Calculated properties

Zr2Fe2Ge2C in C2/m by r²SCAN => electric field gradient Vzz at Ge 7.60 ×10²¹ V/m², asymmetry parameter η of the Ge EFG tensor 0.12, magnitude of e²qQ/h at the Ge site 36.0 MHz, highest NQR transition frequency for Ge 6.00 MHz, electric field gradient Vzz at C -1.41 ×10²¹ V/m², asymmetry parameter η of the C EFG tensor 0.37
Sr₂Pd₃Al₄Ge in #115 by r²SCAN => electric field gradient Vzz at Sr -2.61 ×10²¹ V/m², asymmetry parameter η of the Sr EFG tensor 0.95, magnitude of e²qQ/h at the Sr site 19.3 MHz, highest NQR transition frequency for Sr 2.97 MHz, electric field gradient Vzz at Ge -11.9 ×10²¹ V/m², asymmetry parameter η of the Ge EFG tensor 0.00
BaSn2IF5 in Pmma by r²SCAN => electric field gradient Vzz at Ba -8.47 ×10²¹ V/m², asymmetry parameter η of the Ba EFG tensor 0.37, magnitude of e²qQ/h at the Ba site 48.3 MHz, highest NQR transition frequency for Ba 24.7 MHz, electric field gradient Vzz at Sn -18.0 ×10²¹ V/m², asymmetry parameter η of the Sn EFG tensor 0.02
Ca3AgIn in Cmcm by r²SCAN => electric field gradient Vzz at Ag 1.81 ×10²¹ V/m², asymmetry parameter η of the Ag EFG tensor 0.11, electric field gradient Vzz at In -0.49 ×10²¹ V/m², asymmetry parameter η of the In EFG tensor 0.39, magnitude of e²qQ/h at the In site 9.09 MHz, highest NQR transition frequency for In 1.50 MHz
ScNi6Cu6 in Immm by r²SCAN => electric field gradient Vzz at Sc 0.59 ×10²¹ V/m², asymmetry parameter η of the Sc EFG tensor 0.87, magnitude of e²qQ/h at the Sc site 3.16 MHz, highest NQR transition frequency for Sc 0.621 MHz
MgGeS₃ in #14 by r²SCAN+rVV10 => electric field gradient Vzz at Mg -1.24 ×10²¹ V/m², asymmetry parameter η of the Mg EFG tensor 0.89, magnitude of e²qQ/h at the Mg site 5.95 MHz, highest NQR transition frequency for Mg 1.60 MHz, electric field gradient Vzz at Ge -3.27 ×10²¹ V/m², asymmetry parameter η of the Ge EFG tensor 0.86
YSc₂Zn₉ in #166 by r²SCAN => electric field gradient Vzz at Y 0.65 ×10²¹ V/m², asymmetry parameter η of the Y EFG tensor 0.00, electric field gradient Vzz at Sc 0.18 ×10²¹ V/m², asymmetry parameter η of the Sc EFG tensor 0.00, magnitude of e²qQ/h at the Sc site 0.931 MHz, highest NQR transition frequency for Sc 0.199 MHz
AgGa₃ in #25 by r²SCAN => electric field gradient Vzz at Ag 2.60 ×10²¹ V/m², asymmetry parameter η of the Ag EFG tensor 0.77
La₂Sc₂O₅ in #74 by r²SCAN => electric field gradient Vzz at La -20.6 ×10²¹ V/m², asymmetry parameter η of the La EFG tensor 0.24, magnitude of e²qQ/h at the La site 103 MHz, highest NQR transition frequency for La 21.9 MHz
bixbyite aluminum oxide by r²SCAN => electric field gradient Vzz at O -2.50 ×10²¹ V/m², asymmetry parameter η of the O EFG tensor 0.45, magnitude of e²qQ/h at the O site 1.55 MHz, highest NQR transition frequency for O 0.448 MHz
Fe₂CoZn in #123 by r²SCAN => electric field gradient Vzz at Zn -0.04 ×10²¹ V/m², asymmetry parameter η of the Zn EFG tensor 0.00, magnitude of e²qQ/h at the Zn site 0.118 MHz, highest NQR transition frequency for Zn 0.035 MHz
Ti₅Ga₂Sb in #140 by r²SCAN => electric field gradient Vzz at Ga -5.02 ×10²¹ V/m², asymmetry parameter η of the Ga EFG tensor 0.47, magnitude of e²qQ/h at the Ga site 20.7 MHz, highest NQR transition frequency for Ga 10.7 MHz, electric field gradient Vzz at Sb 3.81 ×10²¹ V/m², asymmetry parameter η of the Sb EFG tensor 0.17
La2YMgFe in P4/mmm by r²SCAN => electric field gradient Vzz at Mg -0.15 ×10²¹ V/m², asymmetry parameter η of the Mg EFG tensor 0.00, magnitude of e²qQ/h at the Mg site 0.741 MHz, highest NQR transition frequency for Mg 0.222 MHz, electric field gradient Vzz at Fe -4.96 ×10²¹ V/m², asymmetry parameter η of the Fe EFG tensor 0.00
HfVAu₄ in #123 by r²SCAN => electric field gradient Vzz at Hf -7.62 ×10²¹ V/m², asymmetry parameter η of the Hf EFG tensor 0.01, magnitude of e²qQ/h at the Hf site 621 MHz, highest NQR transition frequency for Hf 133 MHz, electric field gradient Vzz at V 1.43 ×10²¹ V/m²
ordered W₀.₂₅Mo₀.₇₅Te₀.₅Se₁.₅ in #156 by r²SCAN+rVV10 => electric field gradient Vzz at W -19.1 ×10²¹ V/m², asymmetry parameter η of the W EFG tensor 0.00
Y₃BC₃ in #63 by r²SCAN => electric field gradient Vzz at B -3.25 ×10²¹ V/m², asymmetry parameter η of the B EFG tensor 0.06, magnitude of e²qQ/h at the B site 3.19 MHz, highest NQR transition frequency for B 1.59 MHz